First-principles data

crystal & space group & functional & volume of the unit cell [Å³] & number of formula units Z \\
\hline
tetragonal BaSr₂Ga & P4mm, no. 99 & PET-OMAD-S (machine-learned potential) & 164.9 & 1 \\